Computed values

Within r2SCAN, MgPd4Zn2Ge (space group P4/mmm) is found to have an occupation n_4p per Ge atom of 3.1 and a centre of gravity of the occupied Ge 4p states with respect to the Fermi energy of -4.23 eV.

Within r2SCAN+rVV10, C11H12O5 (space group P1) is found to have a minimum H–O interatomic distance of 1.01 Å, a minimum C–H interatomic distance of 1.08 Å, a minimum C–O interatomic distance of 1.23 Å and a nearest-neighbour spacing d(C–C) of 1.39 Å.

Cd2ZnSe3 (space group Cc) was studied in AMSET without the carriers' screening of phonons (r2SCAN's bands fitted to HSE06's, with spin-orbit coupling), where its relative contribution of polar optical phonons to hole scattering in the pure crystal at 600 K equals 95 %, its AMSET p-type PF_best/PF_worst at 600 K and the optimal doping for the best axis equals 1.1, its peak thermoelectric power factor (PF) for holes along the most favorable axis calculated with AMSET at 600 K equals 9.5 μW/(cm K²), its σ (p = 10¹⁹ cm⁻³, 600 K, AMSET) equals 17 S/cm and its hole mobility at p = 10¹⁹ cm⁻³ and 600 K (AMSET) equals 11 cm2/V·s.

Within r2SCAN, chalcopyrite AgAlSe2 (space group I-42d) is found to have a phonon-induced slope of Eg(T) at 300 K without thermal expansion of -0.26 meV/K, a zero-point vibrational correction to the bandgap without lattice expansion of -73 meV and an explicit electron-phonon contribution to the Eg shift at 300 K (zero-point plus thermal) of -117 meV.

RhPt2Sn (space group P4/mmm) was studied in rev-vdW-DF2, where its average DOS within approximately ±0.2 eV of the Fermi level equals 0.623 states/eV per atom and its ⟨vF⟩ equals 3.001 10⁵ m/s.

Within r2SCAN+U, ScZrV2O6 (space group P1) is found to have an elastic stiffness constant C44 of 94.0 GPa, an elastic stiffness constant C55 of 89.4 GPa, an elastic stiffness constant C66 of 73.1 GPa, an elastic stiffness constant C14 of -5.4 GPa, an elastic stiffness constant C15 of 0.1 GPa and an elastic stiffness constant C16 of -3.4 GPa.

The Te(3d) photoemission peak of ordered CdTe0.75Se0.25 (space group P-43m) (reference: NiTe2, in space group 164) was studied in r2SCAN, where its core-level-to-VBM binding energy difference equals 571.94 eV, its XPS binding energy shift equals -0.68 eV, its initial-state CLS equals -1.62 eV and its screening correction to the initial-state core-level shift equals 0.94 eV.

ThSi2 (space group P6/mmm) was studied in r2SCAN, where its elastic stiffness constant C11 equals 157 GPa, its elastic stiffness constant C12 equals 102 GPa, its elastic stiffness constant C13 equals 75.4 GPa, its elastic stiffness constant C33 equals 205 GPa and its elastic stiffness constant C44 equals 84.3 GPa.